r²SCAN+rVV10 run on C₁₀H₉ClN₄OS in P1̄ finished: m*_DOS (electrons) = 12 m0, CB effective density of states at 300 K = 1.1e+21 cm^-3, CB1–CB2 separation = 0.00 eV, effective mass of a hole (m*_h) = 15 m0, valence band DOS mass = 9.8 m0, 300 K effective density of valence-band states N_V = 7.7e+20 cm^-3
r²SCAN+rVV10 run on SrLaAsS in R3m finished: m*_DOS (electrons) = 0.96 m0, CB effective density of states at 300 K = 2.4e+19 cm^-3, CB1–CB2 separation = 1.89 eV, effective mass of a hole (m*_h) = 0.89 m0, valence band DOS mass = 1.4 m0, 300 K effective density of valence-band states N_V = 4.3e+19 cm^-3
r²SCAN+rVV10 run on Cs₂Mn₃Te₄ in Ibam finished: m*_DOS (electrons) = 3.8 m0, CB effective density of states at 300 K = 1.9e+20 cm^-3, energy distance to the next-lowest conduction band with the same spin orientation = 0.01 eV, effective mass of a hole (m*_h) = 2.9 m0, valence band DOS mass = 4.4 m0, 300 K effective density of valence-band states N_V = 2.3e+20 cm^-3
r²SCAN run on KNa₂O(OH) in I4mm finished: m*_DOS (electrons) = 0.41 m0, CB effective density of states at 300 K = 6.6e+18 cm^-3, CB1–CB2 separation = 3.15 eV, effective mass of a hole (m*_h) = 4.5 m0, valence band DOS mass = 24 m0, 300 K effective density of valence-band states N_V = 2.9e+21 cm^-3
r²SCAN run on K₄HgNp₃O₁₂ in Im3̄m finished: m*_DOS (electrons) = 0.84 m0, CB effective density of states at 300 K = 1.9e+19 cm^-3, energy distance to the next-lowest conduction band with the same spin orientation = 0.23 eV, valence band DOS mass = 50 m0, 300 K effective density of valence-band states N_V = 8.8e+21 cm^-3, energy separation to the next valence band of the same spin = 0.00 eV
r²SCAN+rVV10 run on RbNpI2Br6 in P-1 finished: m*_DOS (electrons) = 5.8 m0, CB effective density of states at 300 K = 3.5e+20 cm^-3, energy distance to the next-lowest conduction band with the same spin orientation = 0.06 eV, effective mass of a hole (m*_h) = 11 m0, valence band DOS mass = 10 m0, 300 K effective density of valence-band states N_V = 8e+20 cm^-3
r²SCAN run on BaPaTaO₆ in P3̄1c finished: m*_DOS (electrons) = 19 m0, CB effective density of states at 300 K = 2e+21 cm^-3, CB1–CB2 separation = 0.00 eV, effective mass of a hole (m*_h) = 2.6 m0, valence band DOS mass = 4.9 m0, 300 K effective density of valence-band states N_V = 2.7e+20 cm^-3
r²SCAN run on InPuF6 in Fm-3m finished: m*_DOS (electrons) = 7.6 m0, CB effective density of states at 300 K = 5.2e+20 cm^-3, energy distance to the next-lowest conduction band with the same spin orientation = 0.05 eV, energy of the opposite-spin conduction band minimum above the CBM = 0.61 eV, valence band DOS mass = 35 m0, 300 K effective density of valence-band states N_V = 5.3e+21 cm^-3
r²SCAN+rVV10 run on C₁₄H₁₀Cl₂O₂ in P1̄ finished: m*_DOS (electrons) = 8.1 m0, CB effective density of states at 300 K = 5.8e+20 cm^-3, CB1–CB2 separation = 0.18 eV, effective mass of a hole (m*_h) = 6.4 m0, valence band DOS mass = 6.7 m0, 300 K effective density of valence-band states N_V = 4.4e+20 cm^-3
r²SCAN+rVV10 run on K₂BaI₄ in C2/m finished: m*_DOS (electrons) = 1.1 m0, CB effective density of states at 300 K = 3.1e+19 cm^-3, CB1–CB2 separation = 0.88 eV, effective mass of a hole (m*_h) = 3.6 m0, valence band DOS mass = 8.1 m0, 300 K effective density of valence-band states N_V = 5.8e+20 cm^-3
r²SCAN run on Na₂Li₂CeO₄ in C2/m finished: m*_DOS (electrons) = 20 m0, CB effective density of states at 300 K = 2.3e+21 cm^-3, CB1–CB2 separation = 0.19 eV, effective mass of a hole (m*_h) = 4.3 m0, valence band DOS mass = 7.0 m0, 300 K effective density of valence-band states N_V = 4.6e+20 cm^-3
r²SCAN run on EuBeH4 in Pnma finished: m*_DOS (electrons) = 1.3 m0, CB effective density of states at 300 K = 3.9e+19 cm^-3, energy distance to the next-lowest conduction band with the same spin orientation = 0.00 eV, energy of the opposite-spin conduction band minimum above the CBM = 0.28 eV, effective mass of a hole (m*_h) = 17 m0, valence band DOS mass = 17 m0